Calculated properties

According to HSE06 + SOC, TaP [I41md, #109] has a relaxation-time-normalized electrical conductivity of the undoped crystal at room temperature of 18 ×10¹⁸ per Ω m s, a relaxation-time-normalized electrical conductivity of the undoped crystal at 600 K of 29 ×10¹⁸ per Ω m s and a relaxation-time-normalized electrical conductivity of the undoped crystal at 900 K of 41 ×10¹⁸ per Ω m s. At the r2SCAN + SOC level, high-temperature Ru2Ge3 (remark: The undoped crystal's own electrons and holes change the coefficient by 10 μV/K or more up to 10¹⁸ per cm³ at 600 K and up to 10¹⁹ at 900 K, and the second set's often at heavier doping and lower temperature too. Those values hang on the gap, and on giving electrons and holes the same relaxation time. HSE06 gives these bands a gap of 0.78 eV) shows a relaxation-time-normalized electrical conductivity of the undoped crystal at room temperature of 0.00042 ×10¹⁸ per Ω m s, a relaxation-time-normalized electrical conductivity of the undoped crystal at 600 K of 0.10 ×10¹⁸ per Ω m s and a relaxation-time-normalized electrical conductivity of the undoped crystal at 900 K of 0.73 ×10¹⁸ per Ω m s. At the r2SCAN + SOC level, Ta2FePtSn2 [I-42d, #122] (remark: The undoped crystal's own electrons and holes change the coefficient by 10 μV/K or more up to 10¹⁹ per cm³ at 900 K, and the second set's often at heavier doping and lower temperature too. Those values hang on the gap, and on giving electrons and holes the same relaxation time. HSE06 gives these bands a gap of 1.33 eV) shows a σ_a/τ (undoped, 600 K) of 0.0016 ×10¹⁸ per Ω m s, a σ_a/τ (undoped, 900 K) of 0.058 ×10¹⁸ per Ω m s, an intrinsic c-axis conductivity per unit relaxation time (σ_c/τ) at T = 600 K of 0.0011 ×10¹⁸ per Ω m s and an intrinsic c-axis conductivity per unit relaxation time (σ_c/τ) at T = 900 K of 0.035 ×10¹⁸ per Ω m s. According to HSE06 + SOC, Sr3CrN3 [P63/m, #176] has a relaxation-time-normalized electrical conductivity of the undoped crystal at room temperature of 44 ×10¹⁸ per Ω m s, a relaxation-time-normalized electrical conductivity of the undoped crystal at 600 K of 44 ×10¹⁸ per Ω m s and a relaxation-time-normalized electrical conductivity of the undoped crystal at 900 K of 45 ×10¹⁸ per Ω m s. At the HSE06 + SOC level, Ca2CdAs2 [Cmc21, #36] shows a relaxation-time-normalized electrical conductivity of the undoped crystal at 900 K of 0.00025 ×10¹⁸ per Ω m s. According to HSE06 + SOC, Ba3P4 [Fdd2] has a relaxation-time-normalized electrical conductivity of the undoped crystal at 600 K of 0.00012 ×10¹⁸ per Ω m s and a relaxation-time-normalized electrical conductivity of the undoped crystal at 900 K of 0.0086 ×10¹⁸ per Ω m s.